Simulation summary

DFT-PBEsol predicts that tetragonal ordered Na0.5Li0.5CuSe (P4mm, tetragonal) has a unit cell volume (6 atoms) of 103.8 Å³. SOGGA gives tetragonal Au2SbSr2 (P4/mbm, tetragonal) a unit cell volume (Z = 2) of 263.1 Å³. DFT-PBEsol gives hexagonal AgNi6Sb (P-6m2, hexagonal) a unit cell volume of 97.24 Å³ and a number of atoms in the cell of 8. r²SCAN+U predicts that Li2PbW3O12 (P2/c) has a unit cell volume of 416.9 Å³ and a number of formula units Z of 2. PBE+D3(BJ) predicts that rhombohedral AsBGaSb (R3m, rhombohedral) has a unit cell volume (hexagonal axes, 12 atoms) of 247.6 Å³ and a volume per atom of 20.63 Å³. r²SCAN+rVV10 predicts that Fr2KLaCl6 (Fm-3m) has a unit cell volume of 1475 Å³, a number of formula units Z of 4 and a volume per atom of 36.88 Å³. r²SCAN+rVV10 gives monoclinic Ba2BrP7 (P2_1/m, monoclinic) a unit cell volume (20 atoms) of 512.4 Å³. DFT (LDA) gives VSnS2Se2 (P3m1) a unit cell volume (Z = 1) of 123.3 Å³. r²SCAN+rVV10 gives CuGa2AsTe2 (I-4m2) a unit cell volume of 304.4 Å³, a number of atoms in the cell of 12 and a volume per atom of 25.37 Å³. GFN1-xTB (tight binding) predicts that hexagonal BP (P-6m2, hexagonal) has a unit cell volume of 63.61 Å³ and a number of atoms in the cell of 4. DFT (LDA) predicts that tetragonal AlFe2GaIr2Mn2 (P-4m2, tetragonal) (remark: doubtful) has a unit cell volume of 95.74 Å³, a number of formula units Z of 1 and a volume per atom of 11.97 Å³. DFT-PBEsol predicts that tetragonal InMg2 (I4_1/amd, tetragonal) has a unit cell volume (24 atoms) of 532.3 Å³. DFT-PBEsol gives CaTlO6Cl (P312) a unit cell volume (9 atoms) of 113.6 Å³. r²SCAN+rVV10 predicts that monoclinic TlF3·H2O (C2/m, monoclinic) has a unit cell volume (Z = 4) of 300.2 Å³. DFT-r2SCAN predicts that hexagonal AlIrTh (P-62m, hexagonal) has a unit cell volume (Z = 3) of 185.8 Å³. DFT-r2SCAN gives trigonal AlGe2Rh2 (P-3m1, trigonal) a unit cell volume (5 atoms) of 77.80 Å³. DFT-r2SCAN predicts that Ti3Mo3Ge2Si (P-62m) has a unit cell volume (9 atoms) of 138.7 Å³. PET-MAD-S 1.6 (machine-learned potential) gives Cu2HgSiS2Te2 (Fmm2) a unit cell volume (32 atoms) of 755.7 Å³. DFT-r2SCAN gives rhombohedral LiMoO3 (R3c, rhombohedral) a unit cell volume (hexagonal axes) of 306.9 Å³ and a number of atoms in the cell of 30. SevenNet-l3i5 (machine-learned potential) predicts that RbMn4CrS8 (Cm) has a unit cell volume of 495.8 Å³ and a number of formula units Z of 2. DFT-PBE predicts that orthorhombic Ca2O4Sn (Pbam, orthorhombic) has a unit cell volume of 188.0 Å³ and a number of atoms in the cell of 14. DFT-r2SCAN gives rhombohedral AlMgNaO12S3 (R3c, rhombohedral) a unit cell volume (hexagonal axes, Z = 6) of 1314 Å³. DFT-r2SCAN predicts that tetragonal N2OSiTi (I4mm, tetragonal) has a unit cell volume (Z = 2) of 123.1 Å³ and a volume per atom of 12.31 Å³. vdW-DF3-opt2 gives tetragonal IrSbZr (P-42m, tetragonal) a unit cell volume of 260.2 Å³ and a number of formula units Z of 4.